DFT (r2SCAN) run on Cu4Sn2S5 (R-3m) finished: states at Fermi level with spin-orbit coupling = 0.50 per eV per atom
DFT (r2SCAN) run on Hf2MoPt (Fm-3m, #225) finished: states at Fermi level with spin-orbit coupling = 0.31 per eV per atom
DFT (r2SCAN) run on YIrCu4 (F-43m, #216) finished: states at Fermi level with spin-orbit coupling = 0.65 per eV per atom, cohesive energy with spin-orbit coupling = 4.56 eV/atom
DFT (r2SCAN) run on RaCuAmS3 (Cmcm, #63) finished: states at Fermi level with spin-orbit coupling = 0.57 per eV per atom
DFT (r2SCAN) run on Hf2TiNi2Pd2As4 (Pm) finished: states at Fermi level with spin-orbit coupling = 0.15 per eV per atom
DFT (r2SCAN) run on Ti2Rh3Sn (P-3m1, #164) finished: states at Fermi level with spin-orbit coupling = 0.73 per eV per atom
DFT (r2SCAN) run on Y2Ir4CuGe3 (P-4m2, #115) finished: states at Fermi level with spin-orbit coupling = 0.53 per eV per atom
r2SCAN+rVV10 run on Th3P4-type La3Te4 finished: states at Fermi level with spin-orbit coupling = 0.88 per eV per atom
DFT (r2SCAN) run on HfIrPdZn (F-43m) finished: states at Fermi level with spin-orbit coupling = 0.49 per eV per atom
r2SCAN+rVV10 run on Co2TaSe3 (P2_1/m, #11) finished: states at Fermi level with spin-orbit coupling = 0.04 per eV per atom
DFT (r2SCAN) run on GaHf3N2 (P6_3/mmc, #194) finished: states at Fermi level with spin-orbit coupling = 0.36 per eV per atom
DFT (r2SCAN) run on RuIrGaGe (F-43m, #216) finished: states at Fermi level with spin-orbit coupling = 0.12 per eV per atom